DFT results

DFT-PBEsol run on wurtzite GaN (space group P63mc) finished: unit cell volume = 45.54 Å³, number of formula units Z = 2, volume per atom = 11.38 Å³
r²SCAN+rVV10 run on ScBr₂Cl (space group C2/m) finished: volume of the unit cell = 453.4 Å³, number of atoms in the cell = 16, volume per atom = 28.34 Å³
DFT-r2SCAN run on Ba₃NiC₄ (space group C2/m) finished: conventional cell volume (16 atoms) = 337.1 Å³
PET-OMAD-S (machine-learned potential) run on HgZnO₂ (space group P3m1) finished: volume of the conventional unit cell = 56.49 Å³, number of formula units Z = 1
PET-OMAD-S (machine-learned potential) run on Mg4Sn3SiN8 (space group R3m) finished: conventional cell volume (hexagonal axes, 48 atoms) = 634.1 Å³
r²SCAN+rVV10 run on CsBiTe2 (space group R-3m) finished: unit cell volume (hexagonal axes) = 484.7 Å³, number of atoms in the cell = 12
DFT-HSE06 run on Mn4Zn3GaSi4 (space group Amm2) (remark: doubtful) finished: volume of the unit cell (24 atoms) = 380.4 Å³, volume per atom = 15.85 Å³
DFT-r2SCAN run on Na₂BaMnV₂O₈ (space group P3̄) finished: unit cell volume = 189.8 Å³, number of formula units Z = 1
MACE-MPA-0 (machine-learned potential) run on GeSiO₄ (space group P1) finished: unit cell volume = 230.8 Å³, number of formula units Z = 2
r²SCAN+U run on Ba₂CeTaO₆ (space group C2/m) finished: unit cell volume (Z = 2) = 319.6 Å³
HISS run on Ti₈Pd (space group I4/mmm) finished: cell volume (18 atoms) = 298.7 Å³
DFT-HSE06 run on LiMg₁₄InSeS₁₅ (space group Amm2) finished: unit cell volume (64 atoms) = 1141 Å³